Simulation summary

compound & symmetry & system & theory & remark & result \\
\hline
Ca₂SF₂ & P3̄m1, #164 & - & SevenNet-l3i5 (machine-learned potential) & - & cell volume per atom 18 Å³/atom \\
LaTiIr2Ga & I-4m2 & - & DFT-r2SCAN & - & compression modulus 143 GPa \\
CaLaCuTe₂Se & Cmcm, #63 & - & r2SCAN+rVV10 & - & elastic constant C44 13.0 GPa; elastic constant C55 24.7 GPa; elastic constant C66 31.9 GPa \\
V₅WAl₂ & P4̄m2, #115 & - & DFT-r2SCAN & - & average QTAIM charge of V 0.32 e; average QTAIM charge of W -2.20 e; average QTAIM charge of Al 0.29 e \\
Ba₂MnO₄ & I4/mmm, #139 & evaluated at temperature T = 300 K & r2SCAN+U & - & median group speed of heat-carrying modes in the direction of poorest heat conduction 2.2 km s⁻¹; κ-weighted median phonon lifetime for transport along the least conductive direction 11 ps \\
a-Zr₀.₄₉Y₀.₃₁Hf₀.₂O₁.₅₆N₀.₁₉ & - & - & DFT-r2SCAN & a learned potential made the glass & dielectric constant κ (static) 23.155 \\
SrMoO3 & Imma & ion: O, by: vacancy, directions: 1 & r2SCAN (on a learned potential's structures, which DFT didn't relax again where its forces were small, with any size correction from that potential's own relaxations) & - & Em(V_O) along the lowest-barrier path 1.63 eV \\
K₁₆Si₇CSe₈S₁₆ & Cm, #8 & - & DFT-HSE06 & - & calculated Eg 3.0 eV \\
R-3 In6WO12(11-20) on R-3m NaRhO2(0001) & - & - & r2SCAN+rVV10 & - & work of separation per unit area 1.43 J m⁻²; minimum interfacial distance 2.17 angstrom; interfacial dipole shift 1.69 eV \\
Sr6Si2O & P21/c & - & DFT-r2SCAN & - & elastic constant C46 -0.4 GPa \\
CdP15 & P-1 & - & r2SCAN+rVV10 & - & g(EF) 0.28 per eV per atom \\
Bi₂AsSeS & C2/m, #12 & - & PBEsol0 & - & excess enthalpy over a mechanical mixture of C2/m Bi₂AsS₂ and C2/m Bi₂AsSe₂ -0.065 meV atom⁻¹ \\
W2MoTe2Se4 & P3m1 & - & r2SCAN shifted to the HSE06 gap+SOC & - & calculated absorption onset relative to the band gap 0.76 eV; absorption threshold for vertical transitions at α = 10 μm⁻¹ 1.73 eV; α at 589 nm (direct transitions only) 18 per μm; ideal PCE at 0.5 μm absorber thickness (direct transitions only) 9.3 % \\
KInP₂S₇ & C2, #5 & - & DFT-r2SCAN & - & compression modulus 19 GPa \\
Ba₂Zn₁₅Ga₂ & R3̄m, #166 & - & DFT-r2SCAN & - & perceptual lightness L* 88; CIELAB a* 1; CIE b* -2; chroma C* 2 \\
a-Ta₂O₅-SiO₂-HfO₂ (molar ratio 28.2:47.4:24.4) & - & - & r2SCAN+rVV10 & a learned potential made the glass & isochoric specific heat capacity from harmonic phonons at 100 K 0.145 J/(g K); isochoric specific heat capacity from harmonic phonons at 150 K 0.214 J/(g K); isochoric specific heat capacity from harmonic phonons at 200 K 0.269 J/(g K); isochoric specific heat capacity from harmonic phonons at 250 K 0.312 J/(g K); isochoric specific heat capacity from harmonic phonons at 300 K 0.347 J/(g K); isochoric specific heat capacity from harmonic phonons at 400 K 0.395 J/(g K) \\